Calculated properties

| Formula | Symmetry | Theory | Result |
|---|---|---|---|
| CaRh2Si2 | I4/mmm | r2SCAN meta-GGA | cell volume V 166.1 Å³; number of atoms in the cell 10; volume per atom 16.61 Å³ |
| tetragonal Sr2La4Mg2RuO12 | P4/nmm | r2SCAN meta-GGA | cell volume (42 atoms) 570.8 Å³ |
| cubic ordered KMg0.5Hg0.5F3 | Fm-3m | r2SCAN meta-GGA | cell volume 609.2 Å³; number of atoms in the cell 40 |
| tetragonal CaCd4O5 | I4/m | r2SCAN meta-GGA | cell volume (20 atoms) 263.0 Å³ |
| Sn4Pb2SiC | I-4 | SG4 | unit cell volume (16 atoms) 445.5 Å³; volume per atom 27.85 Å³ |
| tetragonal ordered PbZr0.25Ti0.75O3 | I4mm | r2SCAN meta-GGA | conventional cell volume 536.8 Å³; number of atoms in the cell 40 |
| SrFeO3 | P21/m | r²SCAN+U | unit cell volume (Z = 2) 147.7 Å³; volume per atom 14.77 Å³ |
| trigonal VI2 | P-3m1 | DFT-LDA | volume of the unit cell 89.57 Å³; number of formula units Z 1 |
| trigonal HfZrTiO6 | P3m1 | r2SCAN meta-GGA | unit cell volume (Z = 1) 92.72 Å³; volume per atom 10.30 Å³ |
| Al3P3N8 | R-3m | PET-OMAD-S (machine-learned potential) | unit cell volume (hexagonal axes) 350.4 Å³; number of atoms in the cell 42; volume per atom 8.344 Å³ |
| hexagonal Ni6InSn | P-6m2 | MACE-MPA-0 (machine-learned potential) | unit-cell volume 103.7 Å³; number of atoms in the cell 8 |
| hexagonal K3Au5 | P-6m2 | r2SCAN meta-GGA | unit cell volume (Z = 1) 203.7 Å³; volume per atom 25.46 Å³ |
| Mn2FeNbO6 | R3 | r²SCAN+U+rVV10 | unit cell volume (hexagonal axes, 30 atoms) 332.1 Å³ |
| tetragonal CsRbBrI | I4/mmm | PBE+D4 | unit-cell volume 682.5 Å³; number of formula units Z 4 |
| monoclinic Ba2CaLaTe4 | P2/m | HSE06 hybrid DFT | unit-cell volume 301.6 Å³; number of formula units Z 1 |
| hexagonal Li2PtSi3 | P63/mmc | r2SCAN meta-GGA | volume of the conventional unit cell (Z = 2) 172.6 Å³ |